First-principles data

Q: What does r²SCAN give for YAgS2 (space group R-3m)?
A: The unit cell volume (hexagonal axes, Z = 3) is 257.2 Å³.

Q: What does r²SCAN give for NbSn (space group I4/mmm, No. 139)?
A: The unit cell volume is 180.6 Å³, the number of atoms in the cell is 8 and the volume per atom is 22.57 Å³.

Task: estimate the r²SCAN result for Ba2Y2Sc6In4O3 (space group I-4m2).
Answer: unit cell volume (Z = 2) 781.7 Å³ and volume per atom 22.99 Å³

Q: What does r2SCAN+rVV10 give for LiAgI2 (space group I-42d)?
A: The unit cell volume (Z = 4) is 534.4 Å³ and the volume per atom is 33.40 Å³.

Task: estimate the PET-OMat-S (machine-learned potential) result for In2AlAs3 (space group I-4m2, No. 119).
Answer: unit cell volume (12 atoms) 329.1 Å³

Q: What does HSE06 give for Ag2In2SeS3 (space group Pm, No. 6)?
A: The unit cell volume is 210.8 Å³ and the number of atoms in the cell is 8.

Q: What does rev-vdW-DF2 give for C (carbon) (space group R-3m, No. 166)?
A: The unit cell volume (hexagonal axes) is 107.7 Å³ and the number of atoms in the cell is 12.

Q: What does r²SCAN give for Na6ZnO4 (space group P63mc)?
A: The unit cell volume is 284.9 Å³ and the number of atoms in the cell is 22.

Task: estimate the GGA-PBEsol result for Ti4FeAl2O (space group P-3m1).
Answer: unit cell volume 109.7 Å³, number of formula units Z 1 and volume per atom 13.72 Å³

Q: What does r2SCAN+U give for CrVO3 (space group R-3, No. 148)?
A: The unit cell volume (hexagonal axes) is 297.9 Å³ and the number of atoms in the cell is 30.

Q: What does r²SCAN give for Ti3VFe2P3 (space group Amm2, No. 38)?
A: The unit cell volume is 230.2 Å³ and the number of formula units Z is 2.

Task: estimate the PET-MAD-S 1.6 (machine-learned potential) result for ZnCd2In3P3Se3 (space group Cm).
Answer: unit cell volume 628.1 Å³ and number of atoms in the cell 24

Q: What does SevenNet-l3i5+D3(BJ) (machine-learned potential) give for Cu2InBSe4 (space group I-4, No. 82)?
A: The unit cell volume (16 atoms) is 327.4 Å³ and the volume per atom is 20.46 Å³.

Q: What does SevenNet-l3i5 (machine-learned potential) give for Ta2NbN3 (space group P3)?
A: The unit cell volume (12 atoms) is 139.8 Å³.

Q: What does SevenNet-0 (machine-learned potential) give for CaGa2 (space group P6/mmm)?
A: The unit cell volume is 68.84 Å³ and the number of formula units Z is 1.

Task: estimate the r2SCAN+D3(BJ)-ATM+SOC result for Sn3Se4Te2 (space group P3m1, No. 156).
Answer: unit cell volume (9 atoms) 257.4 Å³ and volume per atom 28.60 Å³